Computed values

r2SCAN gives hexagonal PdHf$_{6}$Ge$_{2}$ (P-62m) an interband ε2 (0.5 eV) of 80, an interband ε2 (0.75 eV) of 44, an interband ε2 (1 eV) of 21, an interband ε2 (1.25 eV) of 21, an interband ε2 (1.5 eV) of 27 and an interband ε2 (2 eV) of 23.